According to DFT-r2SCAN, HfAs$_2$O$_7$ (space group C2/c) has a conventional cell volume of 561.6 Å³, a number of atoms in the cell of 40 and a volume per atom of 14.04 Å³.
At the r2SCAN-L level, BaAlBr6 (space group Fm-3m) shows a conventional cell volume of 1432 Å³, a number of formula units Z of 4 and a volume per atom of 44.76 Å³.
At the DFT-PBE level, Ba$_2$CePtO$_6$ (space group Fm$\bar{3}$m) shows a conventional cell volume (40 atoms) of 612.4 Å³.
At the r2SCAN+rVV10 level, YSeS (space group P4/nmm) shows a conventional cell volume of 126.7 Å³ and a number of formula units Z of 2.
According to DFT-r2SCAN, Nb$_4$AlSn$_2$Si (space group I4/mcm) has a conventional cell volume (Z = 4) of 570.9 Å³ and a volume per atom of 17.84 Å³.
At the vdW-DF3-opt2 level, CuTa$_2$Te$_4$ (space group Pm) shows a conventional cell volume of 169.4 Å³ and a number of formula units Z of 1.
According to DFT-PBEsol, HfCuGa (space group P6$_3$/mmc) has a conventional cell volume of 94.14 Å³ and a number of formula units Z of 2.
At the DFT-PBEsol level, FeCoB (space group Ima2) shows a conventional cell volume (Z = 4) of 102.5 Å³ and a volume per atom of 8.544 Å³.
At the MACE-MPA-0 (machine-learned potential) level, Al$_6$P$_2$NAs$_3$ (space group P31m) shows a conventional cell volume of 236.1 Å³, a number of atoms in the cell of 12 and a volume per atom of 19.67 Å³.
According to MACE-MPA-0 (machine-learned potential), CaInF$_6$ (space group Fm$\bar{3}$m) has a conventional cell volume of 708.9 Å³ and a number of formula units Z of 4.
At the PET-OMAD-S (machine-learned potential) level, Zr$_3$TiS$_8$ (space group R$\bar{3}$m) shows a conventional cell volume (hexagonal axes) of 775.7 Å³ and a number of atoms in the cell of 36.
According to DFT-r2SCAN, W$_3$N (space group P6$_3$22) has a conventional cell volume of 105.7 Å³ and a number of atoms in the cell of 8.
According to PBE+D3(BJ), Re$_2$S$_3$Se (space group P3m1) has a conventional cell volume of 104.4 Å³, a number of atoms in the cell of 6 and a volume per atom of 17.39 Å³.
At the DFT-PBEsol level, Zn$_4$Te$_3$O (space group P$\bar{4}$3m) shows a conventional cell volume of 184.4 Å³ and a number of formula units Z of 1.
According to Tersoff (force field), SiGe (space group P$\bar{6}$m2) has a conventional cell volume of 85.12 Å³, a number of formula units Z of 2 and a volume per atom of 21.28 Å³.
According to DFT-r2SCAN, Hf$_2$ZrFe$_6$Al$_3$ (space group Immm) (remark: doubtful: the cells may be in different spin or electronic states, so their differences needn't come from the stated change) has a conventional cell volume (24 atoms) of 352.3 Å³.
At the AM05 level, ZrZn6 (space group Fm-3m) shows a conventional cell volume (Z = 4) of 499.5 Å³.
According to r2SCAN+rVV10, BaB$_2$O$_3$F$_2$ (space group P31m) has a conventional cell volume (Z = 1) of 85.52 Å³.
At the DFT (LDA) level, barium strontium hafnium oxide (BaSrHf2O6) (space group Amm2, No. 38) shows a conventional cell volume (20 atoms) of 273.6 Å³.
At the SevenNet-l3i5 (machine-learned potential) level, pyrite-type PtSb$_2$ shows a conventional cell volume of 281.1 Å³ and a number of atoms in the cell of 12.
At the DFT-PBEsol level, wurtzite MgTe (space group P6$_3$mc) shows a conventional cell volume (Z = 2) of 133.6 Å³.
At the SevenNet-0 (machine-learned potential) level, Lu$_3$PBi$_2$ (space group P$\bar{3}$m1) shows a conventional cell volume (Z = 1) of 159.7 Å³ and a volume per atom of 26.61 Å³.
According to r2SCAN+rVV10, LaAuSnS (space group R$\bar{3}$m) has a conventional cell volume (hexagonal axes) of 640.3 Å³, a number of formula units Z of 6 and a volume per atom of 26.68 Å³.
At the DFT-HSE06 level, Mg$_3$Cd$_3$Se$_5$Te (space group P3m1) shows a conventional cell volume of 344.2 Å³ and a number of formula units Z of 1.
According to r2SCAN+rVV10, Rb$_2$Ce$_2$MgSe$_6$ (space group C2/m) has a conventional cell volume (Z = 2) of 713.0 Å³ and a volume per atom of 32.41 Å³.
According to DFT-HSE06, Ba$_6$SSe$_3$Te$_2$ (space group C2/m) has a conventional cell volume (24 atoms) of 916.6 Å³.
At the DFT-PBE level, Rb2HgTe2 (space group Ibam) shows a conventional cell volume (Z = 4) of 875.2 Å³.
At the DFT-HSE06 level, Nb$_3$CoC$_4$ (space group Pm$\bar{3}$m) shows a conventional cell volume of 85.08 Å³ and a number of atoms in the cell of 8.
According to DFT-r2SCAN, YScNiCu (space group F$\bar{4}$3m) has a conventional cell volume (Z = 4) of 289.6 Å³ and a volume per atom of 18.10 Å³.
At the DFT-PBE level, Ta$_2$Si$_3$C$_5$ (space group R3m) shows a conventional cell volume (hexagonal axes, 30 atoms) of 361.4 Å³.
At the DFT-HSE06 level, Cd$_3$Zn$_2$Se$_2$Te$_3$ (space group R3m) shows a conventional cell volume (hexagonal axes) of 906.1 Å³ and a number of formula units Z of 3.
According to DFT-HSE06, BaRh$_3$Ni$_2$ (space group P6/mmm) has a conventional cell volume of 99.54 Å³ and a number of atoms in the cell of 6.